r2SCAN+U gives monoclinic MnCuO2 (temperature: 600 K) a κ_lat of 9.8 W m-1 K-1, an isotope-pure lattice thermal conductivity (LTC) of 9.9 W m-1 K-1, a phonon thermal conductivity κph in grains of size 100 nm of 6.5 W m-1 K-1, a lattice thermal diffusivity αL of 3.0 mm²/s, a CV per unit volume of 3.33 MJ/(m³ K) and a heat-capacity-weighted relative anharmonic linewidth (% of phonon frequency) of 4.9.
BLYP gives Sr4AsBr5 (C2/m) a hole conductivity effective mass (directional harmonic mean) of 0.856 m0.